Simulation summary

1. KVBr3 (Pnma, #62): r2SCAN+rVV10 volume of the unit cell 568.8 Å³, number of atoms in the cell 20
2. cubic perovskite strontium titanate: MS2 volume of the unit cell 60.01 Å³, number of formula units Z 1, volume per atom 12.00 Å³
3. Sr2CrNbO6 (Fm-3m): r2SCAN (remark: not the ground state) volume of the unit cell 492.2 Å³, number of atoms in the cell 40, volume per atom 12.30 Å³
4. MgTa3B8 (P6/mmm): PBEsol volume of the unit cell (12 atoms) 110.0 Å³
5. Nb2TaMoSe8 (Pmm2, #25): r2SCAN+D3(BJ) volume of the unit cell (Z = 1) 261.8 Å³, volume per atom 21.82 Å³
6. TaMoCN (R3m, #160): LAK volume of the unit cell (hexagonal axes, Z = 3) 133.7 Å³
7. Ca2Zr7O16 (R-3, #148): r2SCAN volume of the unit cell (hexagonal axes, Z = 3) 930.8 Å³
8. thallium tetrafluoroborate (TlBF4) (Fm-3m, #225): r2SCAN volume of the unit cell (Z = 8) 889.0 Å³, volume per atom 18.52 Å³
9. YAc2MoO6 (P2_1/c, #14): r2SCAN+U volume of the unit cell (Z = 2) 300.8 Å³
10. YTi4N5 (P-1, #2): r2SCAN volume of the unit cell (Z = 2) 209.0 Å³
11. HfZrRu2Te2 (P-4m2, #115): r2SCAN volume of the unit cell (6 atoms) 123.7 Å³
12. MnNb (Pm-3m, #221): mBEEF volume of the unit cell 27.61 Å³, number of atoms in the cell 2
13. Ga2PoS4 (I4/m, #87): r2SCAN volume of the unit cell 347.9 Å³, number of formula units Z 2, volume per atom 24.85 Å³
14. CdN6 (C2): r2SCAN volume of the unit cell 400.8 Å³, number of atoms in the cell 28
15. Mg2ZnCdSe4 (I-4): r2SCAN volume of the unit cell 415.4 Å³, number of atoms in the cell 16
16. trigonal Cs3Sb2Br9 (P-3m1): PET-OMat-S (machine-learned potential) volume of the unit cell (14 atoms) 574.9 Å³
17. Tl2PdCl3Br (Amm2): rVV10 volume of the unit cell 438.2 Å³, number of formula units Z 2
18. AlBPSb (P3m1, #156): LAK volume of the unit cell 80.19 Å³, number of formula units Z 1
19. L12-ordered Au3Ag: EAM (force field) volume of the unit cell (Z = 1) 67.21 Å³, volume per atom 16.80 Å³
20. ZnMn2GeO6 (R3, #146): PET-OMat-S (machine-learned potential) volume of the unit cell (hexagonal axes) 318.3 Å³, number of atoms in the cell 30, volume per atom 10.61 Å³
21. Pb3GeO5 (P-43m, #215): AM05 volume of the unit cell 155.0 Å³, number of formula units Z 1, volume per atom 17.22 Å³
22. CaV2Ru3 (P4/mmm, #123): r2SCAN volume of the unit cell (6 atoms) 92.52 Å³
23. D022 titanium trialuminide (I4/mmm, #139): EAM (force field) (remark: doubtful: it relaxed to a cell whose proportions differ from the given one's by over 8%) volume of the unit cell (8 atoms) 136.6 Å³, volume per atom 17.08 Å³
24. MgSiSb2 (Pna2_1, #33): PBE volume of the unit cell 497.2 Å³, number of formula units Z 4
25. ScV2N2Br (P-6m2): r2SCAN+rVV10 volume of the unit cell (6 atoms) 77.80 Å³
26. InAlN2 (Pmm2): PBEsol volume of the unit cell 153.4 Å³, number of formula units Z 3
27. In3GaSe2S2 (Pm): r2SCAN+D3(BJ) volume of the unit cell (8 atoms) 213.4 Å³, volume per atom 26.68 Å³
28. ClO2F3 (Imm2, #44): r2SCAN+rVV10 volume of the unit cell 185.2 Å³, number of formula units Z 2
29. BeGa2SnP4 (P-42m, #111): r2SCAN volume of the unit cell 161.2 Å³, number of formula units Z 1, volume per atom 20.15 Å³
30. Ta2Si3C2Ge3 (R3m): r2SCAN volume of the unit cell (hexagonal axes) 492.4 Å³, number of formula units Z 3
31. Ga2AlSe3Br2 (P-3m1): r2SCAN+D4 volume of the unit cell (16 atoms) 431.8 Å³
32. WTiO4 (I-4m2, #119): rSCAN volume of the unit cell 131.0 Å³, number of formula units Z 2